Simulation summary

Calculations on L10 PdZn with r2SCAN meta-GGA yield a heat capacity Cv at 50 K of 16.0 J/(mol K), a heat capacity Cv at 100 K of 34.8 J/(mol K), a heat capacity Cv at 200 K of 45.2 J/(mol K), a heat capacity Cv at 298 K of 47.6 J/(mol K), a heat capacity Cv at 600 K of 49.4 J/(mol K) and a heat capacity Cv at 1000 K of 49.6 J/(mol K). Calculations on BiGaO3 (Pcca) with r2SCAN, harmonic, at constant volume yield a harmonic heat capacity CV at 298 K (r2SCAN) of 99.5 J/(mol K).